formula  symmetry  system  method  remark  result
Na₂YPuO₆  R3, rhombohedral  -  r2SCAN+U  -  magnetization M 0.00 μ_B/atom
NH₄N₂SO₂F₅  P2₁/m, monoclinic  -  r2SCAN+rVV10 shifted to the HSE06 gap  -  direct optical absorption onset E_onset at 1 μm⁻¹ 5.68 eV; calculated optical absorption onset relative to Eg 0.08 eV; direct optical absorption onset E_onset at 10 μm⁻¹ 5.95 eV; 589 nm absorption coefficient due to k-conserving transitions 0.00 per μm; ideal solar conversion efficiency of a 0.5 micron thick PV cell without phonon-assisted absorption 0.0 %
NiAgIr6  P4/mmm  on the lattice of PtAgIr6  PBEsol+DMFT  -  maximum PM-phase persistent d-shell moment 0.291 μ_B; maximum equal-time d-shell moment 1.087 μ_B; mass enhancement m*/m 1.123
ZrTiC  C2/m  -  r2SCAN meta-GGA  -  stiffness coefficient c46 12.0 GPa
In2AlVO6  R3  -  r2SCAN+U  -  energy separation to the next valence band of the same spin 0.06 eV
ZrSi₂CGe₂  Imm2, orthorhombic  +1.5% isotropic strain within the (100) plane  GGA-PBEsol  -  lowest zone-center optical phonon frequency (negative if imaginary) 46.35 cm-1
GdGaO₃ (001) [Pnma]/Rb₂PtS₂ (001) [Immm] heterointerface  -  -  r2SCAN+rVV10 with HSE06 band edges  4f levels left out  valence-band edge of GdGaO₃ above that of Rb₂PtS₂ -4.08 eV; conduction-band edge of GdGaO₃ above that of Rb₂PtS₂ -0.67 eV
BaZn4Sn12  Im-3  -  r2SCAN meta-GGA  -  colour parameter L* 86; CIELAB red-green coordinate a* 0.00; b* coordinate in CIELAB colour space -1; CIELAB chroma 1